Q: What does rev-vdW-DF2 give for Hf₃S₄SeTe (space group P3m1, trigonal)?
A: The formation energy from the elements is -1.50 eV/atom.